| formula | symmetry | method | result |
|---|---|---|---|
| GdBiO4 | P21/c | SevenNet-l3i5 (machine-learned potential) | modulus of rigidity (Hill average) 45.65 GPa; Hill Young's modulus E_H 119.7 GPa; Voigt-Reuss-Hill Poisson ratio ν_VRH 0.311; longitudinal wave velocity of the polycrystalline aggregate 4.476 km s⁻¹; speed of sound (shear waves, polycrystal) 2.344 km s⁻¹; θ_D^el 321.4 K |
| Hf₄Fe₄Co₂Rh₂AlIn₃ | Fmm2 | PET-OMat-S (machine-learned potential) | modulus of rigidity (Hill average) 89.31 GPa; Hill Young's modulus E_H 226.2 GPa; Voigt-Reuss-Hill Poisson ratio ν_VRH 0.266; longitudinal wave velocity of the polycrystalline aggregate 5.018 km s⁻¹; speed of sound (shear waves, polycrystal) 2.831 km s⁻¹; θ_D^el 378.5 K |
| NbVPd₈ | Cmmm | PET-OMat-S (machine-learned potential) | modulus of rigidity (Hill average) 56.71 GPa; Hill Young's modulus E_H 152.5 GPa; Voigt-Reuss-Hill Poisson ratio ν_VRH 0.345; longitudinal wave velocity of the polycrystalline aggregate 4.721 km s⁻¹; speed of sound (shear waves, polycrystal) 2.298 km s⁻¹; θ_D^el 309.0 K |
| Nb₄Fe₂NiPtSn₄ | I4̄ | r²SCAN | modulus of rigidity (Hill average) 75.93 GPa; Hill Young's modulus E_H 197.8 GPa; C11 284.4 GPa; C12 108.3 GPa; C13 106.4 GPa |
| AgSiAs | R3m | PET-OMat-S (machine-learned potential) | modulus of rigidity (Hill average) 31.13 GPa; Hill Young's modulus E_H 78.70 GPa; C11 94.35 GPa; C12 19.47 GPa; C13 23.62 GPa; C33 211.5 GPa |